Formula	Symmetry	System	Theory	Result
RhCu	No. 38	-	PBEsol+DMFT	Sommerfeld coefficient γ 8.408 mJ/(mol K²)
Nb2MnFeIr2Al2	No. 115	-	PBEsol+DMFT	Sommerfeld coefficient γ 35.080 mJ/(mol K²)
CePS	No. 62	-	r²SCAN	energy above the convex hull 0.0 meV per atom; E_coh per atom 5.27 eV per atom; electronic density of states at the Fermi level N(E_F) 0.17 per eV per atom; γ_band 1.17 mJ/(mol K²); density 5.04 g/cm3
TaNbSe	P4/nmm	-	r2SCAN+rVV10, harmonic	maximum phonon frequency (r2SCAN) 247 cm^-1; lattice vibrational entropy (r2SCAN, T = 298 K) 100.8 J/(mol K); r2SCAN+vdW most imaginary phonon frequency (negative, or 0 if there are no imaginary modes) 0 cm^-1
In2Bi3	No. 1	-	r2SCAN+rVV10	energy above the convex hull 114 meV per atom; E_coh per atom 2.50 eV per atom; electronic density of states at the Fermi level N(E_F) 0.48 per eV per atom; γ_band 5.65 mJ/(mol K²); density 9.04 g/cm3; formation energy with SOC 0.058 eV per atom
Ca2ReRh3	No. 166	-	PBEsol+DMFT	Sommerfeld coefficient γ 8.256 mJ/(mol K²)
ScFe4As12	No. 204	-	r²SCAN	energy above the convex hull 65 meV per atom; E_coh per atom 3.58 eV per atom; electronic density of states at the Fermi level N(E_F) 0.25 per eV per atom; γ_band 9.9 mJ/(mol K²); density 6.87 g/cm3
IrIn	No. 12	-	r²SCAN	energy above the convex hull 81 meV per atom; E_coh per atom 4.89 eV per atom; electronic density of states at the Fermi level N(E_F) 0.49 per eV per atom; γ_band 2.30 mJ/(mol K²); density 14 g/cm3; formation energy with SOC -0.122 eV per atom
Hf14ZrMoO32	No. 1	element: Mo	a learned potential, harmonic, at constant volume, without any electrons' part, on a structure that the potential relaxed and DFT didn't	harmonic heat capacity at 298 K by a learned potential 893 J/(mol K)
YZr2Ti2	No. 127	-	r²SCAN	energy above the convex hull 120 meV per atom; E_coh per atom 4.85 eV per atom; electronic density of states at the Fermi level N(E_F) 1.02 per eV per atom; γ_band 12.05 mJ/(mol K²); density 5.33 g/cm3
Sc2Ti2O7	C2/m	-	PBEsol	mean linear thermal expansivity at 300 K 2.347 ppm/K; mode-averaged Grüneisen parameter at T = 300 K 0.405; isobaric heat capacity C_p at T = 300 K 205.3 J/(mol K); 298.15 K entropy 195.1 J/(mol K)
CoMnAsO6	C2/c	-	r2SCAN+U	Cv (T = 50 K) 9.9 J/(mol K); Cv (T = 100 K) 44.1 J/(mol K); Cv (T = 200 K) 113.4 J/(mol K); Cv (T = 298 K) 156.6 J/(mol K); Cv (T = 600 K) 203.4 J/(mol K); Cv (T = 1000 K) 216.0 J/(mol K)
CoHf2Se6	No. 164	-	PET-MAD, harmonic, at constant volume, on a structure that the potential relaxed and DFT didn't	harmonic heat capacity at 298 K by a learned potential 214.2 J/(mol K)
CoIr5	No. 189	-	r²SCAN	energy above the convex hull 66 meV per atom; E_coh per atom 6.66 eV per atom; electronic density of states at the Fermi level N(E_F) 0.84 per eV per atom; γ_band 11.88 mJ/(mol K²); density 20.48 g/cm3; formation energy with SOC 0.062 eV per atom
CaMgSi2	Pnma	-	r²SCAN	energy above the convex hull 27 meV per atom; E_coh per atom 3.65 eV per atom; electronic density of states at the Fermi level N(E_F) 0.19 per eV per atom; γ_band 1.84 mJ/(mol K²); density 2.38 g/cm3
ScHf2Ni2	No. 127	-	r²SCAN	energy above the convex hull 71 meV per atom; E_coh per atom 5.56 eV per atom; electronic density of states at the Fermi level N(E_F) 0.88 per eV per atom; γ_band 10.35 mJ/(mol K²); density 10 g/cm3; formation energy with SOC -0.358 eV per atom